Calculated properties

Calculations on tetragonal Cs₂FeH₄ (space group I4/mmm, #139) with GGA-PBEsol yield a cell volume V of 323.5 Å³, a number of formula units Z of 2 and a volume per atom of 23.11 Å³.